Computed values

When Y5Zr3N8 [R-3m] is calculated with PET-MAD-S 1.6 (machine-learned potential) (remark: without LO-TO splitting), the highest phonon wavenumber at q = 0 (without LO–TO splitting) is 571 cm⁻¹.

When Rh3Ru/a-HfO2 is calculated with r2SCAN meta-GGA (remark: a learned potential made the glass; this method failed a lab check: effective work function on HfO₂), the effective metal work function is 4.520 eV.